DFT results

r²SCAN+rVV10 predicts that Cu3LiSe3 [I4/mmm, tetragonal] has a density of 5.45 g/cm³, a cohesive energy of 3.55 eV/atom and a states at Fermi level of 0.531 per eV per atom.